{"formula": "α-Fe₂O₃", "xc": "PET-OMat, harmonic (on a structure that the potential relaxed and DFT didn't)", "upper-to-lower edge frequency ratio of the lowest phonon band gap (machine-learning potential, 1 if no gap)": 1, "vibrational zero-point energy calculated with a machine learning force field [meV atom⁻¹]": 64.1, "vibrational entropy at 298 K by a learned potential [J/(mol K)]": 89.5, "harmonic heat capacity at 298 K by a learned potential [J/(mol K)]": 98.0, "expt.": "standard entropy 87.4 J/(mol K) (from free-energy function at 298.15 K), heat capacity 24.9 cal/(mol K) (300 K)"}
{"formula": "NaZr2Zn6", "sg": "P6/mmm", "xc": "PET-MAD, harmonic (on a structure that the potential relaxed and DFT didn't)", "upper-to-lower edge frequency ratio of the lowest phonon band gap (machine-learning potential, 1 if no gap)": 1, "vibrational zero-point energy calculated with a machine learning force field [meV atom⁻¹]": 26.7, "vibrational entropy at 298 K by a learned potential [J/(mol K)]": 330.3, "harmonic heat capacity at 298 K by a learned potential [J/(mol K)]": 215.1}
{"formula": "Cr1 F1 O4 S1", "sg": "#15", "xc": "a learned potential, harmonic, on a structure that the potential relaxed and DFT didn't", "upper-to-lower edge frequency ratio of the lowest phonon band gap (machine-learning potential, 1 if no gap)": 1.07, "vibrational zero-point energy calculated with a machine learning force field [meV atom⁻¹]": 94.9, "vibrational entropy at 298 K by a learned potential [J/(mol K)]": 107.1}
{"formula": "O6 Te1 W1", "sg": "#14", "case": "element: Te", "xc": "a learned potential, harmonic, on a structure that the potential relaxed and DFT didn't", "upper-to-lower edge frequency ratio of the lowest phonon band gap (machine-learning potential, 1 if no gap)": 1.19, "vibrational zero-point energy calculated with a machine learning force field [meV atom⁻¹]": 77.5, "vibrational entropy at 298 K by a learned potential [J/(mol K)]": 135.2, "Te phonon band center (MLIP) [cm-1]": 263, "MLIP-predicted per-axis RMS thermal displacement of Te atoms at 298 K [Å]": 0.053}
{"formula": "IBrCl", "sg": "P-1", "xc": "a learned potential, harmonic, on a structure that the potential relaxed and DFT didn't", "upper-to-lower edge frequency ratio of the lowest phonon band gap (machine-learning potential, 1 if no gap)": 1.07, "vibrational zero-point energy calculated with a machine learning force field [meV atom⁻¹]": 20.3, "vibrational entropy at 298 K by a learned potential [J/(mol K)]": 148.5}
{"formula": "WC-type MoN", "sg": "#187", "xc": "PET-MAD, harmonic (on a structure that the potential relaxed and DFT didn't)", "upper-to-lower edge frequency ratio of the lowest phonon band gap (machine-learning potential, 1 if no gap)": 1, "vibrational zero-point energy calculated with a machine learning force field [meV atom⁻¹]": 54.2, "vibrational entropy at 298 K by a learned potential [J/(mol K)]": 43.6, "harmonic heat capacity at 298 K by a learned potential [J/(mol K)]": 41.6}
{"formula": "SrMo2N2", "sg": "R-3m", "case": "element: Mo", "xc": "a learned potential, harmonic, on a structure that the potential relaxed and DFT didn't", "upper-to-lower edge frequency ratio of the lowest phonon band gap (machine-learning potential, 1 if no gap)": 1.72, "vibrational zero-point energy calculated with a machine learning force field [meV atom⁻¹]": 53.9, "vibrational entropy at 298 K by a learned potential [J/(mol K)]": 119.0, "Mo phonon band center (MLIP) [cm-1]": 162}
{"formula": "Ge1 Li3 Pd1", "sg": "#186", "xc": "PET-MAD, harmonic (on a structure that the potential relaxed and DFT didn't)", "upper-to-lower edge frequency ratio of the lowest phonon band gap (machine-learning potential, 1 if no gap)": 1.05, "vibrational zero-point energy calculated with a machine learning force field [meV atom⁻¹]": 43.8, "vibrational entropy at 298 K by a learned potential [J/(mol K)]": 146.0, "harmonic heat capacity at 298 K by a learned potential [J/(mol K)]": 109.5}
{"formula": "Ti₂InC MAX phase", "case": "element: In", "xc": "PET-MAD, harmonic (on a structure that the potential relaxed and DFT didn't)", "upper-to-lower edge frequency ratio of the lowest phonon band gap (machine-learning potential, 1 if no gap)": 1.04, "vibrational zero-point energy calculated with a machine learning force field [meV atom⁻¹]": 56.4, "vibrational entropy at 298 K by a learned potential [J/(mol K)]": 91.6, "harmonic heat capacity at 298 K by a learned potential [J/(mol K)]": 81.2, "In phonon band center (MLIP) [cm-1]": 116, "MLIP-predicted per-axis RMS thermal displacement of In atoms at 298 K [Å]": 0.077}
{"formula": "Al2 Ca1 Ni3", "sg": "#191", "case": "element: Ca", "xc": "PET-MAD, harmonic (on a structure that the potential relaxed and DFT didn't)", "upper-to-lower edge frequency ratio of the lowest phonon band gap (machine-learning potential, 1 if no gap)": 1.08, "vibrational zero-point energy calculated with a machine learning force field [meV atom⁻¹]": 39.4, "vibrational entropy at 298 K by a learned potential [J/(mol K)]": 166.2, "harmonic heat capacity at 298 K by a learned potential [J/(mol K)]": 135.6, "Ca phonon band center (MLIP) [cm-1]": 185, "MLIP-predicted per-axis RMS thermal displacement of Ca atoms at 298 K [Å]": 0.093}
{"formula": "Cu1 S1", "sg": "#166", "xc": "PET-MAD, harmonic, on a structure that the potential relaxed and DFT didn't", "upper-to-lower edge frequency ratio of the lowest phonon band gap (machine-learning potential, 1 if no gap)": 1.05, "vibrational zero-point energy calculated with a machine learning force field [meV atom⁻¹]": 36.7, "vibrational entropy at 298 K by a learned potential [J/(mol K)]": 66.4, "expt.": "Cu1 S1 (covellite, P63/mmc): standard entropy 66.5 J/(mol K) (298.15 K)"}
{"formula": "Cr1 H3 Ti1", "sg": "#129", "case": "element: H", "xc": "PET-OMat, harmonic (on a structure that the potential relaxed and DFT didn't)", "upper-to-lower edge frequency ratio of the lowest phonon band gap (machine-learning potential, 1 if no gap)": 3.37, "vibrational zero-point energy calculated with a machine learning force field [meV atom⁻¹]": 155.5, "vibrational entropy at 298 K by a learned potential [J/(mol K)]": 54.5, "harmonic heat capacity at 298 K by a learned potential [J/(mol K)]": 52.0, "H phonon band center (MLIP) [cm-1]": 1243, "MLIP-predicted per-axis RMS thermal displacement of H atoms at 298 K [Å]": 0.129}